Simulation summary

We ran DFT (PBEsol) on HfAg [P4/nmm] and found that its reflectance R at λ = 589 nm is 56.35 %, its refractive index at 589 nm is 3.826, its imaginary refractive index (589 nm) is 3.431, its refractive index at 193 nm is 1.799 and its imaginary refractive index (193 nm) is 1.939.